DFT results

r2SCAN meta-GGA predicts that rhombohedral PbBi2HfO6 (R3) (in the CaBi2HfO6 lattice) has a mean distance to the nearest neighbour of 2.155 Å and a mean distance from the Pb site to its 6 nearest neighbours of 2.501 Å.

r2SCAN meta-GGA gives tetragonal Sc3InN4 (I4/mmm) (+2% strain along [001], no Poisson relaxation) a mean distance to the nearest neighbour of 2.261 Å, a shortest distance from Sc to its first shell of neighbours of 2.240 Å and a longest distance from Sc to its first shell of neighbours of 2.326 Å.